First-principles data

At the r2SCAN+U+rVV10 level, RbMnCl4 in P2_1/c, monoclinic shows a volume of the unit cell of 659.3 Å³, a number of atoms in the cell of 24 and a volume per atom of 27.47 Å³.

At the HSE06 level, In2GaAsPSb in P1 shows a cell volume (Z = 1) of 165.1 Å³.

According to PET-OMat-S (machine-learned potential), SiC (silicon carbide) in P6_3/mmc, hexagonal has a unit-cell volume of 33.94 Å³, a number of formula units Z of 2 and a volume per atom of 8.485 Å³.

At the r2SCAN level, AlGaPBi in Cc, monoclinic shows a unit cell volume (16 atoms) of 407.5 Å³ and a volume per atom of 25.47 Å³.

At the vdW-DF-cx level, Ba6SbB3S12 in P21/c shows a cell volume (Z = 4) of 2174 Å³.

At the MACE-MPA-0 (machine-learned potential) level, TiO2 (titanium dioxide) in C2/c, monoclinic shows a conventional cell volume (36 atoms) of 730.8 Å³.

At the r2SCAN level, CrNi3Sb4 in P-3m1, trigonal shows a unit cell volume (8 atoms) of 145.0 Å³.

According to r2SCAN, Sc2NbRh5B2 in P4/mbm, tetragonal has a cell volume (20 atoms) of 274.4 Å³ and a volume per atom of 13.72 Å³.

At the PBE level, TbMnGe in Pnma shows a cell volume V of 234.2 Å³ and a number of atoms in the cell of 12.

According to MS-B86bl, BaPd2Si2 in P4/nmm, tetragonal has a unit-cell volume (Z = 2) of 208.8 Å³.

According to r2SCAN, Sc11Ru4 in Fm-3m has a volume of the unit cell (Z = 8) of 2371 Å³.

At the PET-OMAD-S (machine-learned potential) level, KCuO in I4/mmm, tetragonal shows a unit cell volume of 462.1 Å³, a number of atoms in the cell of 24 and a volume per atom of 19.25 Å³.

At the HSE06 level, Cr3Ge in P6_3/mmc, hexagonal shows a unit-cell volume (Z = 2) of 96.01 Å³.

At the r2SCAN level, Zr2Si (dizirconium silicide) in I4/mcm, tetragonal shows a unit cell volume (12 atoms) of 232.8 Å³ and a volume per atom of 19.40 Å³.

At the rev-vdW-DF2 level, LuAg2 in I4/mmm, tetragonal shows a unit cell volume of 120.3 Å³ and a number of atoms in the cell of 6.

At the PBE level, ordered W0.25Mo0.75 in Cmme, orthorhombic shows a cell volume V of 253.8 Å³, a number of atoms in the cell of 16 and a volume per atom of 15.86 Å³.

At the r2SCAN level, Gd2NbO5 in P4/n shows a cell volume V (32 atoms) of 386.2 Å³ and a volume per atom of 12.07 Å³.

According to optB88-vdW, GeS2 (germanium disulfide) in Pa-3, cubic has a unit cell volume of 228.5 Å³ and a number of formula units Z of 4.

At the r2SCAN+U+rVV10 level, NH4V(NH3)O(PO4) in P2_1, monoclinic shows a unit-cell volume of 272.3 Å³, a number of atoms in the cell of 32 and a volume per atom of 8.510 Å³.

At the PBE level, GaSc2N3 in P3m1, trigonal shows a volume of the unit cell (Z = 2) of 162.7 Å³.

According to r2SCAN, NaSrNiGe in Cmcm has a unit cell volume (16 atoms) of 465.9 Å³ and a volume per atom of 29.12 Å³.

According to r2SCAN, Rb4H2O2BrCl in Pm has a volume of the conventional unit cell (10 atoms) of 253.3 Å³.

According to revPBE, ScInN2 in R-3m, rhombohedral has a cell volume V (hexagonal axes) of 148.6 Å³ and a number of formula units Z of 3.

At the r2SCAN level, BaIr2Al2 in I4/mmm, tetragonal shows a cell volume V of 199.4 Å³, a number of formula units Z of 2 and a volume per atom of 19.94 Å³.

At the r2SCAN+D3(BJ)-ATM level, Ca2LaNbO6 in C2/m, monoclinic shows a unit-cell volume of 283.7 Å³, a number of atoms in the cell of 20 and a volume per atom of 14.18 Å³.

According to r2SCAN, Pb2LuTaO6 in R3 has a volume of the unit cell (hexagonal axes, Z = 3) of 430.2 Å³.

According to r2SCAN, L12 scandium trialuminide has a conventional cell volume of 68.24 Å³ and a number of atoms in the cell of 4.

At the PBE level, Pa3UN6 in P2/m, monoclinic shows a unit-cell volume of 155.2 Å³ and a number of formula units Z of 1.

According to r2SCAN+U, Cs2NiPdF6 in P4/mmm, tetragonal has a volume of the unit cell of 314.0 Å³ and a number of formula units Z of 2.

According to r2SCAN+rVV10, RhAu3Sb2 in P2_1/m, monoclinic has a conventional cell volume (Z = 2) of 242.9 Å³.

According to r2SCAN+D3(BJ), CsIrS2 in P6_3/mmc, hexagonal has a volume of the conventional unit cell of 175.9 Å³, a number of atoms in the cell of 8 and a volume per atom of 21.99 Å³.

At the PBEsol level, ordered In0.5Ga0.5P0.5As0.5 in Pmm2, orthorhombic shows a unit cell volume of 95.85 Å³ and a number of atoms in the cell of 4.